Simulation summary

With DFT (r2SCAN), we obtain for Sr2Ti6O11N2 in Cm an electron effective mass along b of 1.0 mₑ, an effective electron mass at 11° to the [101] direction of 3.3 mₑ and an effective electron mass at 16° to the [10−1] direction of 12 mₑ.
With r2SCAN+rVV10, we obtain for CuTiPSe5 in P-1 an effective electron mass in the a direction of 0.62 mₑ and a conduction-band effective mass 12° off the ac-plane normal of 2.5 mₑ.
Calculations on Al2S2ICl in Cm with r2SCAN+rVV10 yield an electron effective mass along b of 0.21 mₑ, an electron mass 2° off the c-axis of 1.7 mₑ and a me* at 2° from the (100) plane normal of 18 mₑ.
Calculations on K3La2CeS6 in C2/m with r2SCAN+rVV10 yield a me* (⊥ ab) of 1.0 mₑ, an effective electron mass in the a direction of 1.2 mₑ and an electron effective mass along b of 1.3 mₑ.
With DFT (r2SCAN), we obtain for IrSbS in Pca2_1 an electron effective mass along b of 0.66 mₑ, an effective electron mass in the a direction of 0.70 mₑ and an electron effective mass along the c axis of 0.74 mₑ.
With DFT (r2SCAN), we obtain for Ra3SiO5 in I4/mcm an electron effective mass in the ab plane of 0.33 mₑ and an electron effective mass along the c axis of 0.30 mₑ.
Calculations on vanadium trifluoride oxide (VOF3) in P4_1 with DFT (r2SCAN) yield an electron effective mass along the c axis of 46 mₑ.
Calculations on Sr(N3)Cl in P2_1/m with DFT (r2SCAN) yield an effective electron mass in the a direction of 0.75 mₑ, an electron effective mass along b of 1.3 mₑ and a me* (⊥ ab) of 2.1 mₑ.